First-principles data

## CrB-type ScSi [Cmcm]
r²SCAN+SOC results
atomic volume: 18 Å^3/atom